We ran PET-MAD-S 1.6 (machine-learned potential) on AgScSiSe4 (I-4) and found that its unit cell volume (Z = 2) is 365.4 Å³ and its volume per atom is 26.10 Å³.

When CsBaBi (P4/nmm) is calculated with HSE06, the unit-cell volume (6 atoms) is 335.3 Å³ and the volume per atom is 55.89 Å³.

We ran r2SCAN+rVV10 on SbO (Pm3̄m, cubic) and found that its cell volume V (6 atoms) is 97.94 Å³.

When In₂Cu₃ScO₆ (C2/m, monoclinic) is calculated with PBEsol, the unit cell volume is 319.6 Å³ and the number of formula units Z is 2.

We ran r2SCAN on Hg₂SrAs₂ (P3̄m1, trigonal) and found that its unit cell volume (5 atoms) is 131.9 Å³.

We ran PBE on AsS (Fm3̄m, cubic) and found that its unit cell volume (8 atoms) is 154.2 Å³.

When Eu₂TeF₂ (I4/mmm, tetragonal) is calculated with r2SCAN, the cell volume V (Z = 2) is 221.2 Å³ and the volume per atom is 22.12 Å³.

We ran PBEsol on ZrSnNa₂Se₃S (Pm, monoclinic) and found that its conventional cell volume (8 atoms) is 188.6 Å³ and its volume per atom is 23.57 Å³.

We ran PBE on Zn₁₇Lu₂ (R3̄m, rhombohedral) and found that its conventional cell volume (hexagonal axes, Z = 3) is 906.1 Å³ and its volume per atom is 15.90 Å³.

We ran PBEsol on YLaO₂F₂ (P4mm, tetragonal) and found that its unit-cell volume (6 atoms) is 86.52 Å³ and its volume per atom is 14.42 Å³.

When Am2O3 (P-3m1) is calculated with r2SCAN, the unit-cell volume (Z = 1) is 73.95 Å³.

When NbVRb₂O₆ (Fm3̄m, cubic) is calculated with rSCAN, the cell volume V is 497.0 Å³, the number of formula units Z is 4 and the volume per atom is 12.42 Å³.

When GaV₄MgC₂ (P6̄m2, hexagonal) is calculated with PBEsol, the volume of the unit cell is 98.23 Å³ and the number of formula units Z is 1.

When SnPb₂S₃ (Imm2, orthorhombic) is calculated with r2SCAN+rVV10, the unit cell volume is 307.3 Å³ and the number of formula units Z is 2.

When Cu2Ga3Se4Br3 (Pm) is calculated with r2SCAN+D4, the cell volume (Z = 1) is 332.2 Å³.

We ran HSE06 on Au₄MnTi (C2/m, monoclinic) and found that its cell volume V is 204.1 Å³ and its number of formula units Z is 2.